formula, space group, theory, shortest Ag–Sn distance [angstrom], nearest-neighbour Ag–Ag distance [angstrom], shortest Ba–Sn distance [angstrom]
BaAg₅Sn₂, "Immm, No. 71", r2SCAN, 2.71, 2.73, 3.54